{"compound": "orthorhombic Cu2MnSnS4", "space_group": "Fmm2, #42", "method": "r2SCAN", "unit cell volume [Å³]": 649.8, "number of atoms in the cell": 32}
{"compound": "Sn2Ge3O8", "space_group": "C2/m", "method": "PBEsol", "unit cell volume [Å³]": 380.2, "number of atoms in the cell": 26, "volume per atom [Å³]": 14.62}
{"compound": "zinc-blende GaSb", "space_group": "F-43m", "method": "r2SCAN", "unit cell volume (Z = 4) [Å³]": 230.7, "volume per atom [Å³]": 28.84}
{"compound": "orthorhombic Y4AlSe3", "space_group": "Cmmm, #65", "method": "r2SCAN+rVV10", "unit cell volume (Z = 2) [Å³]": 394.2}